First-principles data

At the r²SCAN+rVV10 level, Zn3BeTe4 in P-43m, No. 215 shows a vibrational entropy (50 K) of 44.8 J/(mol K), a vibrational entropy (100 K) of 116.8 J/(mol K), a vibrational entropy (200 K) of 224.0 J/(mol K), a vibrational entropy (298 K) of 296.0 J/(mol K), a vibrational entropy (600 K) of 430.4 J/(mol K) and a vibrational entropy (1000 K) of 531.2 J/(mol K).

At the r2SCAN meta-GGA level, LaTiSi in P4/nmm, No. 129 shows an energy above hull of 23 meV/atom, a cohesive energy of 5.07 eV/atom, a states at Fermi level of 0.50 per eV per atom, an unenhanced Sommerfeld coefficient of 3.54 mJ/(mol K²) and a density of 5.09 g/cm³.